At the TPSS level, GeSi₅ [I4̄m2, #119] shows a cell volume (Z = 2) of 249.0 Å³ and a volume per atom of 20.75 Å³.
According to SevenNet-l3i5 (machine-learned potential), SrLaZn₂Si₂ [Pmma, #51] has a volume of the unit cell (Z = 2) of 278.2 Å³ and a volume per atom of 23.18 Å³.
At the rev-vdW-DF2 level, LiI·H₂O [Pmma, #51] shows a unit cell volume (10 atoms) of 157.9 Å³.
At the PET-MAD-S 1.6 (machine-learned potential) level, ordered Ba₀.₅Sr₀.₅Cl₂ [P4/mmm, #123] shows a unit cell volume (6 atoms) of 183.9 Å³ and a volume per atom of 30.65 Å³.
At the DFT-LDA level, WRuSi₄ [C2/m, #12] shows a volume of the conventional unit cell (12 atoms) of 155.3 Å³.
According to EAM (force field), Ni₅Ag₃ [Cmmm, #65] has a unit-cell volume (16 atoms) of 220.4 Å³ and a volume per atom of 13.77 Å³.
According to MACE-MPA-0 (machine-learned potential), ordered Mg₀.₅Cd₀.₅O [P4/mmm, #123] has a volume of the conventional unit cell of 47.97 Å³ and a number of atoms in the cell of 4.
According to DFT (PBE), Ru2PdNiSi4 [Pm] has a cell volume V (Z = 1) of 109.3 Å³ and a volume per atom of 13.66 Å³.